formula & symmetry & system & method & remark & substitution energy [eV] \\
\hline
PtV₃Hf₂ & #166 & Pd-for-Pt substitution, 1 in 4 & PBEsol & - & 1.25 \\
chalcopyrite magnesium silicon arsenide & - & Zn-for-Si substitution, 1 in 10 & r2SCAN & - & 1.60 \\
BiInTl₂Br₆ & #146 & Cl-for-Br substitution (site 2 of 2), 1 in 18 & MS0 & doubtful: it includes the strain energy of another functional's geometry & -0.25 \\
WTaSi & #62 & Nb-for-Ta substitution, 1 in 8 & MS0 & doubtful: it includes the strain energy of another functional's geometry & -0.25 \\
ZnRh₄La₂Ge₃ & #21 & Sn-for-Ge substitution (4-fold site), 1 in 9 & optB86b-vdW & doubtful: it includes the strain energy of another functional's geometry & 0.19 \\
dihafnium silicide (Hf₂Si) & #140 & Li-for-Hf substitution, 1 in 16 & r2SCAN+rVV10 & doubtful: it includes the strain energy of another functional's geometry & 2.68 \\
cubic boron arsenide & #216 & Au-for-B substitution, 1 in 27 & PET-OMat-S (machine-learned potential) & - & 2.93 \\
IrTaSi & #62 & Sc-for-Ta substitution, 1 in 8 & HSE06 & - & -0.77 \\
AgPt₄La & #216 & Pd-for-Pt substitution, 1 in 16 & MACE-MPA-0 (machine-learned potential) & - & 0.20 \\
Ga₂CaAs₂O₇ & #155 & F-for-O substitution (2-fold site), 1 in 21 & HSE06 & - & 1.39 \\
NiV₅ & #12 & Ta-for-vanadium substitution (site 1 of 3), 1 in 20 & HSE06 & - & 0.24 \\
W₃Ta₃C₂N₄ & #156 & P-for-N substitution (site 3 of 4), 1 in 16 & PBEsol & - & 2.73 \\
MoNb₂TaC₂ & #156 & B-for-C substitution (next to 6 Nb), 1 in 8 & HSE06 & - & 0.56 \\
MgWRh6 & P4/mmm & V substituting for W, 1 in 4 & HSE06 & - & -0.13 \\
CsCl-type InRh & #221 & Al-for-In substitution, 1 in 16 & PBEsol & - & -0.86 \\
B2 ruthenium monosilicide & - & Ti-for-Si substitution, 1 in 16 & HSE06 & - & -0.98 \\
InTi₃S₆ & #164 & Cl-for-S substitution (site 1 of 3), 1 in 24 & HSE06 & doubtful: it includes the strain energy of another functional's geometry & 0.02 \\
MoV₂B₆ & #191 & Ti-for-vanadium substitution, 1 in 6 & HSE06 & doubtful: it includes the strain energy of another functional's geometry & -1.12 \\
SrRuIr2Ga4 & R-3m & Ba substituting for Sr, 1 in 4 & PBEsol & - & 0.34 \\
Sc3O & R-3c & La substituting for Sc, 1 in 24 & HSE06 & - & 0.80 \\
ThCo2P2 & P4/nmm & Bi substituting for P (4-fold site), 1 in 12 & PBEsol & - & 4.17 \\
Sb₄Te₃ & #166 & Ga-for-Sb substitution (6-fold site), 1 in 16 & PBEsol & - & -0.18 \\
Au₂Nb₃ & #139 & Bi-for-Nb substitution (next to 5 Au and 9 Nb), 1 in 15 & MACE-MPA-0 (machine-learned potential) & - & 1.32 \\
lead(II,IV) oxide (Pb₃O₄) & #55 & Br-for-Pb substitution (site 2 of 2), 1 in 12 & r2SCAN+rVV10 & doubtful: it includes the strain energy of another functional's geometry & 3.46 \\